DFT results

orthorhombic ZnZr$_2$N in Cmcm by r²SCAN => ω$_p$ 3.2 eV, rms Fermi velocity 0.35 ×10⁶ m/s, Allen–Dynes logarithmically averaged phonon energy 17 meV, coupling-weighted RMS phonon energy 27 meV, EPC constant λ × second moment of the phonon energy ⟨ω²⟩ 470 meV², λ-weighted median phonon energy 18 meV
tetragonal Ga$_2$Rh$_3$Nb in P4/mmm by r²SCAN => ω$_p$ 5.3 eV, rms Fermi velocity 0.69 ×10⁶ m/s, Allen–Dynes logarithmically averaged phonon energy 15 meV, coupling-weighted RMS phonon energy 17 meV, EPC constant λ × second moment of the phonon energy ⟨ω²⟩ 100 meV², λ-weighted median phonon energy 15 meV
Mg3Ir in P63cm by PBEsol with spin–orbit coupling => ω$_p$ 4.1 eV, rms Fermi velocity 0.56 ×10⁶ m/s, Fermi-level density of states g(E$_F$) summed over spin 0.37 per eV per atom, total e–ph coupling constant 0.22, transport EPC parameter 0.22, median phonon energy weighted by α_tr²F(ω)/ω 12 meV
Mg2TiRh5B2 in P4/mbm by r²SCAN => ħω_p,a 2.9 eV, ħω_p,c 4.5 eV
orthorhombic Ni$_4$Pr$_3$Ge$_4$ in Immm by r²SCAN => ω$_p$ 3.7 eV, rms Fermi velocity 0.36 ×10⁶ m/s, Fermi-level density of states g(E$_F$) summed over spin 0.75 per eV per atom, total e–ph coupling constant 0.65, transport EPC parameter 0.66, median phonon energy weighted by α_tr²F(ω)/ω 13 meV
orthorhombic SnAg$_3$ in Imm2 by PBEsol with spin–orbit coupling => ħω_p,a 7.2 eV, ħω_p,b 7.0 eV, ħω_p,c 7.4 eV
monoclinic Ru$_2$La$_5$ in C2/c by r²SCAN => ω$_p$ 2.0 eV, rms Fermi velocity 0.22 ×10⁶ m/s, Fermi-level density of states g(E$_F$) summed over spin 0.91 per eV per atom, total e–ph coupling constant 0.87, transport EPC parameter 0.88, median phonon energy weighted by α_tr²F(ω)/ω 7.4 meV
InTi4N3 in P63/mmc by r²SCAN => ħω_p,a 1.6 eV, ħω_p,c 1.9 eV